Calculated properties

According to r²SCAN+rVV10, C15H10BF2N3O2 (P-1) has an energy above the convex hull of 343 meV/atom, a cohesive energy of the solid of 5.34 eV/atom and a volumetric mass density of 1.64 g cm⁻³.
At the r²SCAN+U level, rhombohedral Li<sub>2</sub>Tl<sub>2</sub>NiF<sub>6</sub> (R-3m, rhombohedral) shows an energy above the convex hull of 75 meV/atom, a volumetric mass density of 6.26 g cm⁻³ and a formation energy with SOC of -2.388 eV/atom.
According to r²SCAN, monoclinic Sr<sub>2</sub>Sb<sub>2</sub>O<sub>2</sub>Se<sub>3</sub> (C2/m, monoclinic) has an energy above the convex hull of 0.0 meV/atom, a cohesive energy of the solid of 4.11 eV/atom, a volumetric mass density of 5.29 g cm⁻³ and a formation energy with SOC of -1.670 eV/atom.
At the r²SCAN+rVV10 level, BaSrAu (I4mm) shows an energy above the convex hull of 26 meV/atom, a cohesive energy of the solid of 3.18 eV/atom, a volumetric mass density of 6.19 g cm⁻³ and a formation energy with SOC of -0.518 eV/atom.
At the r²SCAN+U level, monoclinic Co(VO)<sub>2</sub>(PO<sub>4</sub>)<sub>2</sub> (P2<sub>1</sub>/c, monoclinic) shows an energy above the convex hull of 0.0 meV/atom and a volumetric mass density of 3.72 g cm⁻³.
According to r²SCAN, monoclinic LiGeSbO<sub>5</sub> (C2/c, monoclinic) has an energy above the convex hull of 24 meV/atom, a cohesive energy of the solid of 4.59 eV/atom, a volumetric mass density of 5.01 g cm⁻³ and a formation energy with SOC of -1.810 eV/atom.
At the r²SCAN+rVV10 level, monoclinic La<sub>4</sub>N<sub>2</sub>Te<sub>2</sub>S (C2/m, monoclinic) shows an energy above the convex hull of 0.0 meV/atom, a cohesive energy of the solid of 5.89 eV/atom, a volumetric mass density of 6.08 g cm⁻³ and a formation energy with SOC of -2.043 eV/atom.
According to r²SCAN+U+rVV10, monoclinic MnIF (P2<sub>1</sub>/c, monoclinic) has an energy above the convex hull of 53 meV/atom, a volumetric mass density of 4.66 g cm⁻³ and a formation energy with SOC of -1.834 eV/atom.
According to r²SCAN+rVV10, Tl2ZnSnS4 (I-42m) has an energy above the convex hull of 30 meV/atom, a cohesive energy of the solid of 3.37 eV/atom, a volumetric mass density of 6.16 g cm⁻³ and a formation energy with SOC of -0.562 eV/atom.
According to r²SCAN, monoclinic PbAcO<sub>2</sub>F (P2<sub>1</sub>/m, monoclinic) has an energy above the convex hull of 72 meV/atom, a cohesive energy of the solid of 5.49 eV/atom, a volumetric mass density of 7.48 g cm⁻³ and a formation energy with SOC of -2.855 eV/atom.
According to r²SCAN, monoclinic Ba<sub>2</sub>CuF<sub>6</sub> (C2/m, monoclinic) has an energy above the convex hull of 29 meV/atom, a cohesive energy of the solid of 4.88 eV/atom and a volumetric mass density of 5.77 g cm⁻³.
According to r²SCAN+U, Sr4MgV3O12 (I4/mmm) has an energy above the convex hull of 80 meV/atom and a volumetric mass density of 5.17 g cm⁻³.
At the r²SCAN level, KYbMo2O8 (Pbcn) shows an energy above the convex hull of 0.0 meV/atom, a cohesive energy of the solid of 5.60 eV/atom, a volumetric mass density of 4.84 g cm⁻³ and a formation energy with SOC of -2.543 eV/atom.
According to r²SCAN+rVV10, rhombohedral In<sub>6</sub>SnBr<sub>8</sub> (R-3, rhombohedral) has an energy above the convex hull of 60 meV/atom, a cohesive energy of the solid of 2.79 eV/atom, a volumetric mass density of 4.60 g cm⁻³ and a formation energy with SOC of -0.697 eV/atom.
According to r²SCAN+rVV10, orthorhombic C<sub>12</sub>H<sub>23</sub>N<sub>2</sub>P (Cmc2<sub>1</sub>, orthorhombic) has an energy above the convex hull of 119 meV/atom, a cohesive energy of the solid of 4.32 eV/atom and a volumetric mass density of 1.14 g cm⁻³.
At the r²SCAN level, rhombohedral Cs<sub>2</sub>SrCu<sub>2</sub>H<sub>6</sub> (R-3m, rhombohedral) shows an energy above the convex hull of 98 meV/atom, a cohesive energy of the solid of 2.50 eV/atom and a volumetric mass density of 3.82 g cm⁻³.
According to r²SCAN+rVV10, trigonal CsPuSnI<sub>6</sub> (P312, trigonal) has an energy above the convex hull of 43 meV/atom, a cohesive energy of the solid of 3.03 eV/atom, a volumetric mass density of 4.64 g cm⁻³ and a formation energy with SOC of -1.151 eV/atom.
At the r²SCAN+rVV10 level, cubic AgPu<sub>2</sub>S<sub>4</sub> (Fd-3m, cubic) shows an energy above the convex hull of 71 meV/atom, a cohesive energy of the solid of 4.78 eV/atom, a volumetric mass density of 6.66 g cm⁻³ and a formation energy with SOC of -1.523 eV/atom.
Measurements on RbI (Fm-3m) find a cohesive energy of 515 kJ/mol (heats of formation), a density of 3.55 g/cm³ (NaCl type) and a formation enthalpy of -79 kcal/mol (298 K). According to r²SCAN+rVV10, NaCl-type RbI has an energy above the convex hull of 0.0 meV/atom, a cohesive energy of the solid of 2.85 eV/atom, a volumetric mass density of 3.62 g cm⁻³ and a formation energy with SOC of -1.697 eV/atom.
At the r²SCAN+rVV10 level, Pu2BrCl8 (P-1) shows an energy above the convex hull of 157 meV/atom, a cohesive energy of the solid of 3.56 eV/atom, a volumetric mass density of 4.46 g cm⁻³ and a formation energy with SOC of -1.801 eV/atom.
According to r²SCAN, BiAuOTe (P4/nmm) has an energy above the convex hull of 99 meV/atom, a cohesive energy of the solid of 3.23 eV/atom, a volumetric mass density of 10.83 g cm⁻³ and a formation energy with SOC of -0.420 eV/atom.
According to r²SCAN+rVV10, triclinic Cs<sub>3</sub>SnPS<sub>7</sub> (P-1, triclinic) has an energy above the convex hull of 0.0 meV/atom, a cohesive energy of the solid of 3.54 eV/atom, a volumetric mass density of 3.45 g cm⁻³ and a formation energy with SOC of -0.970 eV/atom.
At the r²SCAN+rVV10 level, C10H23N2O2PS2 (P-1) shows an energy above the convex hull of 104 meV/atom, a cohesive energy of the solid of 4.20 eV/atom and a volumetric mass density of 1.26 g cm⁻³.
At the r²SCAN+rVV10 level, rhombohedral Tl<sub>2</sub>CdGeBr<sub>6</sub> (R3, rhombohedral) shows an energy above the convex hull of 53 meV/atom, a cohesive energy of the solid of 2.74 eV/atom, a volumetric mass density of 5.70 g cm⁻³ and a formation energy with SOC of -0.799 eV/atom.